Simulation summary

r²SCAN+rVV10 predicts that orthorhombic K2NaGaP2 (space group No. 72) (at 300 K) has a cubic anharmonic force as a percentage of the harmonic force at classical thermal displacements of 24, a percentage of the inverse lifetime of heat-carrying phonons due to four-phonon collisions of 9 and an off-diagonal contribution to lattice thermal conductivity in percent of 6.
r²SCAN+rVV10 shifted to the HSE06 gap gives orthorhombic Rb2LiVS4 (space group No. 70) a refractive index n (λ → ∞) of 2.12, an optical permittivity ε_opt of 4.49, a refractive index at a wavelength of 589 nm of 2.30, a static electronic birefringence of 0.071, a refractive-index anisotropy at 589 nm of 0.137 and a photon energy at which the direct absorption coefficient reaches 1 μm⁻¹ of 2.74 eV.
r²SCAN with HSE06 band edges gives the v_O defect in rhombohedral strontium cyanate (space group No. 161) (site 18b at 0.17 0.42 0.54) (remark: further charges may be stable) a transition level ε(+1/+2) measured from the VBM of 0.53 eV, a transition level ε(+1/+2) measured down from the CBM of 4.85 eV, a transition level ε(0/+1) measured from the VBM of 2.08 eV, a transition level ε(0/+1) measured down from the CBM of 3.30 eV, a transition level ε(-1/0) measured from the VBM of 4.83 eV and a transition level ε(-1/0) measured down from the CBM of 0.55 eV.
DFT (PBE) predicts that zinc-blende ZnS (space group F-43m) has a formation energy per atom of -0.82 eV/atom. In experiments on it, the formation enthalpy is -206 kJ/mol (sphalerite, 298 K).
DFT (r2SCAN) predicts that tetragonal WPd5Au4 (space group No. 123) has a DOS at EF with SOC of 0.51 per eV per atom.
HSE06+SOC gives In0.625Ga0.375As/In0.125Al0.0625Ga0.8125As on In0.375Al0.625As(001) a CBO (In0.125Al0.0625Ga0.8125As relative to In0.625Ga0.375As) of 0.294 eV, a VBO (In0.625Ga0.375As relative to In0.125Al0.0625Ga0.8125As) of 0.0289 eV, a calculated Eg(In0.625Ga0.375As) of 0.557 eV and a calculated Eg(In0.125Al0.0625Ga0.8125As) of 0.880 eV.
DFT (r2SCAN) gives monoclinic Ta3Nb4W4 (space group No. 12) a colour parameter L* of 79, an a* of 1, a b* (CIELAB color) of 2 and a C* of 2.
DFT (r2SCAN) gives monoclinic Ca2AuGa2 (space group No. 12) a g(EF) of 0.58 per eV per atom.
r²SCAN with HSE06 band edges predicts that SiGe(001) contacted by Ta5B6 (remark: this method failed its lab check) has a ΦBn of 0.66 eV and a ΦBp of 0.38 eV.
DFT (r2SCAN) gives tetragonal CaFe2P2 (space group No. 139) a colour parameter L* of 77, an a* of -3, a b* (CIELAB color) of 9 and a C* of 9.
r²SCAN+rVV10 predicts that orthorhombic dilead trioxide (space group No. 63) has a convex hull distance ΔE_hull of 16 meV atom⁻¹, a cohesive energy (E_coh) of 4.09 eV/atom, a ρ_calc of 10.21 g/cm3 and a formation energy with SOC of -1.028 eV/atom. In the lab, Pb2O3 (P21/c) shows a density of 10.05 g/cm³ (298 K) and a formation enthalpy of -491.7 kJ/mol (298 K).
r²SCAN+rVV10 predicts that γ-In2Se3 (space group P61) has an In phonon band center of 119 cm^-1 and a Se phonon band center of 140 cm^-1.
r²SCAN+rVV10 with HSE06 band edges predicts that the As_Se defect in monoclinic In6Se7 (space group No. 11) (site 2e at 0.24 0.25 0.23) has a transition level ε(-1/0) measured from the VBM of 0.00 eV and a transition level ε(-1/0) measured down from the CBM of 0.30 eV.
r²SCAN+rVV10 gives tetragonal RbTlSe2 (space group No. 140) a calculated smallest direct gap of 1.51 eV and a calculated E_gap with SO coupling of 1.24 eV.
hybrid DFT (HSE06) predicts that trigonal LaB12H12 (space group No. 159) has a calculated smallest direct gap of 0.51 eV.
r²SCAN+U shifted to the HSE06 gap predicts that tetragonal Ba3Ce2O5Cl2 (space group No. 139) has a refractive index n (λ → ∞) of 1.91, an optical permittivity ε_opt of 3.64, a refractive index at a wavelength of 589 nm of 1.99, a static electronic birefringence of 0.020, a refractive-index anisotropy at 589 nm of 0.039 and a photon energy at which the direct absorption coefficient reaches 1 μm⁻¹ of 2.43 eV.